Calculated properties

We ran PBEsol+DMFT on cubic Co3 Ni1 (No. 221) (at p = 3 GPa) and found that its Sommerfeld coefficient is 76.92 mJ/(mol K²).
When NbPtIn (P-62m) is calculated with PBEsol+DMFT, the Sommerfeld coefficient is 7.728 mJ/(mol K²).